rhombohedral TaCoNiAl (space group R-3m), superlattice, 2/2 stacking by PBEsol+DMFT -> largest lasting moment of a d shell in the paramagnet 0.408 μB, largest instantaneous moment of a d shell 1.455 μB, mass enhancement of the quasiparticles 1.544
monoclinic LaNi (space group P2$_{1}$/m) by PBEsol+DMFT -> largest lasting moment of a d shell in the paramagnet 0.041 μB, largest instantaneous moment of a d shell 1.008 μB, mass enhancement of the quasiparticles 1.133
orthorhombic Ni$_{8}$Al$_{2}$P (space group Immm) by PBEsol+DMFT -> largest lasting moment of a d shell in the paramagnet 0.110 μB, largest instantaneous moment of a d shell 1.005 μB, mass enhancement of the quasiparticles 1.417
2H-MoTe2 (space group P63/mmc) by PBEsol+DMFT -> largest lasting moment of a d shell in the paramagnet 0.000 μB, largest instantaneous moment of a d shell 1.785 μB
orthorhombic MgCrMn$_{2}$B$_{4}$ (space group Pmmm) by PBEsol+DMFT -> largest lasting moment of a d shell in the paramagnet 0.430 μB, largest instantaneous moment of a d shell 1.926 μB, mass enhancement of the quasiparticles 1.449
RbCuF6 (space group R-3) by PBEsol+DMFT -> largest lasting moment of a d shell in the paramagnet 0.000 μB, largest instantaneous moment of a d shell 1.103 μB
monoclinic CoPtB$_{2}$ (space group C2/m) by PBEsol+DMFT -> largest lasting moment of a d shell in the paramagnet 0.132 μB, largest instantaneous moment of a d shell 1.423 μB, mass enhancement of the quasiparticles 1.266
monoclinic Ag$_{2}$V$_{2}$TiS$_{6}$ (space group C2/m) by PBEsol+DMFT -> largest lasting moment of a d shell in the paramagnet 1.037 μB, largest instantaneous moment of a d shell 2.013 μB, mass enhancement of the quasiparticles 2.298
rhombohedral Ti$_{6}$GaN (space group R-3) by PBEsol+DMFT -> largest lasting moment of a d shell in the paramagnet 0.192 μB, largest instantaneous moment of a d shell 1.634 μB, mass enhancement of the quasiparticles 1.275
tetragonal CdMgTiSe$_{4}$ (space group I-4) by PBEsol+DMFT -> largest lasting moment of a d shell in the paramagnet 0.000 μB, largest instantaneous moment of a d shell 1.475 μB
tetragonal NaLi$_{2}$MoO$_{4}$ (space group I-42m), with the lattice vectors of NaLi$_{2}$CrO$_{4}$ by PBEsol+DMFT -> largest lasting moment of a d shell in the paramagnet 0.846 μB, largest instantaneous moment of a d shell 1.637 μB
tetragonal Ba$_{2}$SrFeO$_{6}$ (space group I4/m) by PBEsol+DMFT -> largest lasting moment of a d shell in the paramagnet 2.674 μB, largest instantaneous moment of a d shell 2.970 μB